According to r2SCAN, Ti5GaAl4 [P4/mmm] has a resistivity at 300 K (a) of 14 μΩ cm and a resistivity at 300 K (c) of 33 μΩ cm.
At the r2SCAN level, hexagonal Tm-Cu-Al compound TmCuAl [P-62m] shows a resistivity at 300 K (a) of 31 μΩ cm and a resistivity at 300 K (c) of 21 μΩ cm.
At the r2SCAN level, hexagonal Ca-Ga compound CaGa₂ [P6₃/mmc] shows a resistivity at 300 K (a) of 26 μΩ cm and a resistivity at 300 K (c) of 55 μΩ cm.
At the r2SCAN level, ZrGa [I41/amd] shows a resistivity at 300 K (a) of 26 μΩ cm and a resistivity at 300 K (c) of 67 μΩ cm.